Formula & Space group & Case & Method & Unrelaxed formation energy [eV] \\
\hline
hexagonal Ge3Pr2Zn6 & #189 & neutral zinc vacancy, Wyckoff position 3g (0.71, 0, 0.5), Zn-rich limit & DFT-r2SCAN & 0.63 \\